Calculated properties

Within r²SCAN, dihafnium silicide [I4/mcm, tetragonal] is found to have a D(E_F) with spin-orbit interaction of 0.38 per eV per atom and a binding energy per atom relative to free atoms (SOC included) of 6.36 eV per atom.
AuCa₈Ir₂ [Cm, monoclinic] was studied in r²SCAN, where its D(E_F) with spin-orbit interaction equals 0.44 per eV per atom.
BCrW [Pmma, orthorhombic] was studied in r²SCAN, where its D(E_F) with spin-orbit interaction equals 0.40 per eV per atom and its binding energy per atom relative to free atoms (SOC included) equals 6.03 eV per atom.
Within r²SCAN, Ba₄Ga₃Ir₂ [C2/m, monoclinic] is found to have a D(E_F) with spin-orbit interaction of 0.53 per eV per atom.
FeIrNi₂ [Pmmn, orthorhombic] was studied in r²SCAN, where its D(E_F) with spin-orbit interaction equals 0.42 per eV per atom and its binding energy per atom relative to free atoms (SOC included) equals 5.13 eV per atom.
Zr2GeTe [R3m] was studied in r²SCAN, where its D(E_F) with spin-orbit interaction equals 0.09 per eV per atom.
Within r²SCAN, BMg₂Pd₂Pt₄ [I4/mmm, tetragonal] is found to have a D(E_F) with spin-orbit interaction of 0.38 per eV per atom.
Within r²SCAN, Ca₂MgSn₅ [Pbam, orthorhombic] is found to have a D(E_F) with spin-orbit interaction of 0.42 per eV per atom.
Ir₂LaV₂ [I4/mmm, tetragonal] was studied in r²SCAN, where its D(E_F) with spin-orbit interaction equals 0.62 per eV per atom and its binding energy per atom relative to free atoms (SOC included) equals 5.78 eV per atom.
Within r²SCAN, Cs₂Mg₅Sn₃ [I4/mmm, tetragonal] is found to have a D(E_F) with spin-orbit interaction of 0.30 per eV per atom.
Within r²SCAN, AlMn₄Ta₃ [P4/mmm, tetragonal] is found to have a D(E_F) with spin-orbit interaction of 0.38 per eV per atom and a binding energy per atom relative to free atoms (SOC included) of 5.01 eV per atom.
CaIn6Sn2 [P-3m1] was studied in r²SCAN, where its D(E_F) with spin-orbit interaction equals 0.42 per eV per atom.
Within r²SCAN, NiPtZnZr [F4̄3m, cubic] is found to have a D(E_F) with spin-orbit interaction of 0.37 per eV per atom and a binding energy per atom relative to free atoms (SOC included) of 4.84 eV per atom.
Within r²SCAN, HfInNY₂ [P4/mmm, tetragonal] is found to have a D(E_F) with spin-orbit interaction of 0.56 per eV per atom.